Computed values

formula & theory & ε$_{inf}$ & ionic dielectric constant & refractive index & linear birefringence & reflectance R (hν < E$_{g}$) & optical polarizability [Å³ per formula unit] \\
\hline
MnNiDy$_{2}$O$_{6}$ double perovskite & r2SCAN+U and HSE06 & 5.33 & 11.0 & 2.31 & 0.055 & 0.156 & 15.2 \\